Calculated properties

PBEsol+DMFT run on cubic NiSc₂S₄ (#227) (remark: not the ground state) finished: electronic heat capacity coefficient γ = 47.243 mJ/(mol K²)
PBEsol+DMFT run on FeZn7 (Fm-3m) finished: electronic heat capacity coefficient γ = 24.912 mJ/(mol K²)
PBEsol+DMFT run on corundum-type V2O3 (R-3c), +3% uniaxial strain along [11-20] finished: electronic heat capacity coefficient γ = 73.40 mJ/(mol K²)
PBEsol+DMFT run on tetragonal LaTa₂Fe₃ (#123), (110) face, 8.6 Å thick film finished: electronic heat capacity coefficient γ = 49.266 mJ/(mol K²)
PBEsol+DMFT run on cubic ZrRu₂In (#225) finished: electronic heat capacity coefficient γ = 11.216 mJ/(mol K²)
PBEsol+DMFT run on HfTiW2Si4 (Pmmm) finished: electronic heat capacity coefficient γ = 10.808 mJ/(mol K²)
PBEsol+DMFT run on tetragonal ScNiAlN (#129), (100) face, 5.0 Å thick film finished: electronic heat capacity coefficient γ = 18.524 mJ/(mol K²)
PBEsol+DMFT run on monoclinic PtVMoS₆ (#8), at a pressure of 2 GPa finished: electronic heat capacity coefficient γ = 7.947 mJ/(mol K²)
PBEsol+DMFT run on tetragonal TiSi (#123), lattice fixed to that of TiAl finished: electronic heat capacity coefficient γ = 3.218 mJ/(mol K²)
PBEsol+DMFT run on CrP₂, (100)-oriented film, t ≈ 7 Å, outermost Cr atoms replaced with W finished: electronic heat capacity coefficient γ = 2.808 mJ/(mol K²)
PBEsol+DMFT run on CaF2-type NiSi₂, uniaxial [110] strain of +1% finished: electronic heat capacity coefficient γ = 2.133 mJ/(mol K²)
PBEsol+DMFT run on tetragonal ZrHf₄Co (#123), uniaxial [001] strain of +1.2% finished: electronic heat capacity coefficient γ = 17.700 mJ/(mol K²)
PBEsol+DMFT run on orthorhombic TiGa (#63) finished: electronic heat capacity coefficient γ = 4.166 mJ/(mol K²)
PBEsol+DMFT run on monoclinic CrRu₂Rh₆ (#12), (001) in-plane biaxial strain of +1.2% finished: electronic heat capacity coefficient γ = 30.573 mJ/(mol K²)
PBEsol+DMFT run on tetragonal CaRuIrSi₂ (#119) finished: electronic heat capacity coefficient γ = 6.600 mJ/(mol K²)
PBEsol+DMFT run on rhombohedral V₂AlN (#166) finished: electronic heat capacity coefficient γ = 14.872 mJ/(mol K²)